Computed values

r2SCAN+rVV10 with HSE06 band edges predicts that I on Te's site in Ga2Te5 in I4/m (site 8h at 0.19 0.33 0) (remark: further charges may be stable) has a (+/0) donor level below the conduction band of 0.01 eV.
DD-RSH-CAM gives interstitial Na in zinc-blende InP in F-43m a (+/0) donor level below the conduction band of 0.00 eV.
r2SCAN with HSE06 band edges predicts that a native N interstitial in aluminum nitride has a (3+/2+) triple donor level below the conduction band of 5.56 eV, a (2+/+) double donor level above the valence band of 0.55 eV, a (2+/+) double donor level below the conduction band of 5.05 eV, a (+/0) donor level above the valence band of 2.35 eV and a (+/0) donor level below the conduction band of 3.25 eV.
r2SCAN+rVV10 with HSE06 band edges predicts that In replacing Sn in β-tin monosulfide (remark: By its imaginary polar vibration the perfect crystal would distort at 0 K, and these numbers are for the undistorted form) has a (+/-) transition level below the conduction band of 0.41 eV.
hybrid DFT (HSE06) gives a Lu vacancy defect in scheelite lutetium orthovanadate (remark: further charges may be stable) a (3+/2+) triple donor level below the conduction band of 3.97 eV, a (2+/+) double donor level below the conduction band of 3.06 eV, a (+/-) transition level above the valence band of 1.51 eV and a (+/-) transition level below the conduction band of 2.66 eV.
hybrid DFT (HSE06) predicts that a Sc vacancy defect in rhombohedral CaO6Sc2Ti in R3 (position 3a, x/a = 0, y/b = 0, z/c = 0.72) (remark: further charges may be stable) has a (3+/2+) triple donor level below the conduction band of 4.59 eV, a (2+/0) transition level above the valence band of 1.17 eV, a (2+/0) transition level below the conduction band of 4.03 eV, a (0/3-) transition level above the valence band of 1.69 eV and a (0/3-) transition level below the conduction band of 3.52 eV.
r2SCAN with HSE06 band edges gives F on O's site in bixbyite In2O3 in Ia-3 (remark: further charges may be stable; Its formation energy is below zero at every Fermi level, so either the crystal takes up this defect in bulk, or a competing phase that would limit it isn't listed) a (+/0) donor level below the conduction band of 0.03 eV.
r2SCAN with HSE06 band edges gives C replacing O in alpha-silver gallium oxide in R-3m (remark: further charges may be stable) a (4+/3+) transition level below the conduction band of 1.67 eV, a (+/0) donor level above the valence band of 0.79 eV and a (+/0) donor level below the conduction band of 1.23 eV.